Calculated properties

| formula | symmetry | theory | result |
|---|---|---|---|
| CsKMoSe4 | P21/m | r²SCAN+SOC | spin splitting of the valence band 0.00 meV; VB spin-splitting coefficient α 0.00 eV Å; energy separation of the spin-split conduction bands 0.00 meV; conduction-band spin-splitting coefficient α 0.00 eV Å |
| orthorhombic FrGeH3 | Pmn2_1 | r²SCAN+SOC | spin splitting of the valence band 13 meV; VB spin-splitting coefficient α 0.29 eV Å; energy separation of the spin-split conduction bands 2 meV; conduction-band spin-splitting coefficient α 0.18 eV Å |
| Ca8Zn4Ge5Si3O28 | P1 | r²SCAN+SOC | spin splitting of the valence band 0.00 meV; energy separation of the spin-split conduction bands 0.00 meV |
| orthorhombic ZrSeS | Pmn2_1 | r²SCAN+SOC | spin splitting of the valence band 0.00 meV; VB spin-splitting coefficient α 0.13 eV Å; energy separation of the spin-split conduction bands 0.00 meV |
| monoclinic LiSr2B5O10 | P2_1/m | r²SCAN+SOC | spin splitting of the valence band 0.00 meV; VB spin-splitting coefficient α 0.00 eV Å; energy separation of the spin-split conduction bands 0.00 meV; conduction-band spin-splitting coefficient α 0.00 eV Å |
| rhombohedral Na3PdRh3O8 | R-3m | r²SCAN+SOC | spin splitting of the valence band 0.00 meV; VB spin-splitting coefficient α 0.00 eV Å; energy separation of the spin-split conduction bands 0.00 meV; conduction-band spin-splitting coefficient α 0.00 eV Å |
| Na3ZnH5 | I4/mcm | r²SCAN+SOC | spin splitting of the valence band 0.00 meV; VB spin-splitting coefficient α 0.00 eV Å; energy separation of the spin-split conduction bands 0.00 meV; conduction-band spin-splitting coefficient α 0.00 eV Å |
| orthorhombic ordered ZnBr0.5Cl1.5 | Pmm2 | r²SCAN+SOC | spin splitting of the valence band 1 meV; energy separation of the spin-split conduction bands 0.00 meV; conduction-band spin-splitting coefficient α 0.06 eV Å |